Compound & Space group & System & Method & Result & expt. \\
\hline
LiPd$_{2}$Ga$_{2}$ & P-3m1, #164 & - & PBE & density 7.32 g/cm³; energy above competing phases 63 meV/atom; cohesive energy 3.41 eV/atom; states at Fermi level 0.43 per eV per atom & - \\
CrFeCo$_{2}$ & P4/mmm, #123 & - & r2SCAN & density 8.21 g/cm³; cohesive energy 4.31 eV/atom; states at Fermi level 0.678 per eV per atom & - \\
Os$_{3}$C$_{5}$O$_{5}$Br$_{7}$ & P1, #1 & - & r2SCAN+rVV10 & density 4.72 g/cm³; energy above competing phases 8 meV/atom; cohesive energy 5.07 eV/atom & - \\
Th3Zr2BBi3 & P63/mcm & - & r2SCAN+rVV10 & density 10.97 g/cm³; energy above competing phases 71 meV/atom; cohesive energy 5.63 eV/atom; states at Fermi level 0.48 per eV per atom & - \\
Fe2TiGa & Fm-3m & - & r2SCAN & density 7.19 g/cm³; energy above competing phases 103 meV/atom; cohesive energy 4.40 eV/atom; states at Fermi level 1.41 per eV per atom & - \\
Rb2PtSe2 & Immm & - & r2SCAN+rVV10 & density 6.06 g/cm³; energy above competing phases -93 meV/atom; cohesive energy 3.69 eV/atom & - \\
scheelite-type NaTcO$_{4}$ & I4$_{1}$/a, #88 & - & r2SCAN & density 3.74 g/cm³; cohesive energy 4.89 eV/atom & - \\
Fe$_{2}$Mo$_{3}$O$_{8}$ & Cm, #8 & - & r2SCAN+U & density 5.78 g/cm³; energy above competing phases 192 meV/atom & Fe2Mo3O8 (kamiokite, P63mc): density = 6.02 g/cm³ (X-ray density from cell) \\
YbIrAs & P-62m, #189 & - & r2SCAN & density 13.59 g/cm³; energy above competing phases -8 meV/atom; cohesive energy 5.01 eV/atom; states at Fermi level 1.19 per eV per atom & - \\
isokite (CaMg(PO$_{4}$)F) & - & - & r2SCAN & density 3.27 g/cm³; energy above competing phases -17 meV/atom; cohesive energy 5.65 eV/atom & density = 3.32 g/cm³ (isokite, natural mineral, about 1.6 wt% SrO) \\
NiThS & P4/nmm, #129 & - & r2SCAN & density 8.86 g/cm³; energy above competing phases 228 meV/atom; cohesive energy 5.72 eV/atom; states at Fermi level 0.40 per eV per atom & - \\
Ca$_{2}$MnOsO$_{6}$ & P2$_{1}$/m, #11 & - & r2SCAN & density 6.18 g/cm³; cohesive energy 5.58 eV/atom & - \\
FeHPO$_{3}$ & Pnma, #62 & - & r2SCAN+U & density 3.80 g/cm³; energy above competing phases 15 meV/atom & - \\
PbCu$_{2}$SiS$_{4}$ & P3$_{1}$21, #152 & - & r2SCAN+rVV10 & density 5.17 g/cm³; energy above competing phases 14 meV/atom; cohesive energy 4.14 eV/atom & PbCu2SiS4 (α, trigonal): density = 5.0664 g/cm³ (calculated from X-ray cell) \\
GaP & - & +1% biaxial strain in the (001) plane & PBEsol & density 4.118 g/cm³; mean distance to the nearest neighbour 2.363 Å; shortest distance from P to its first shell of neighbours 2.363 Å; longest distance from P to its first shell of neighbours 2.363 Å; strain normal to the (001) plane -0.987 % & unstrained GaP (cubic, F-43m): density = 4.138 g/cm³ (300 K) \\
PdH & P6$_{3}$mc, #186 & - & r2SCAN & density 9.97 g/cm³; cohesive energy 3.27 eV/atom; states at Fermi level 0.231 per eV per atom & PdH (Fm-3m): cohesive energy = 3.29 eV per atom \\
SrHf$_{2}$TaS$_{6}$ & C2/m, #12 & - & r2SCAN & density 5.74 g/cm³; cohesive energy 5.76 eV/atom; states at Fermi level 0.26 per eV per atom & - \\
α-PbSnF$_{4}$ & P4/nmm, #129 & - & r2SCAN & density 6.84 g/cm³; energy above competing phases 4 meV/atom; cohesive energy 4.09 eV/atom & density = 6.57 g/cm³ (tetragonal, X-ray density) \\
NbMo$_{4}$SiB$_{2}$ & I4/mcm, #140 & - & r2SCAN & density 8.50 g/cm³; cohesive energy 6.23 eV/atom; states at Fermi level 0.54 per eV per atom & - \\
SbONCl8 & P1 & - & r2SCAN+D4 & density 2.39 g/cm³; energy above competing phases 11 meV/atom & - \\
half-Heusler HfCoBi & - & - & r2SCAN & density 12.74 g/cm³; energy above competing phases -47 meV/atom; cohesive energy 4.78 eV/atom & - \\
Nb$_{2}$O$_{4}$BrF & Cm, #8 & - & r2SCAN+D4 & density 4.55 g/cm³ & - \\
orthorhombic perovskite NaMnF$_{3}$ & - & - & r2SCAN+U & density 3.55 g/cm³; energy above competing phases -8 meV/atom & density = 3.492 g/cm³ (X-ray density) \\
CaFe$_{3}$Ti$_{4}$O$_{12}$ & Im-3, #204 & - & r2SCAN & density 4.74 g/cm³; energy above competing phases 64 meV/atom; cohesive energy 6.17 eV/atom & - \\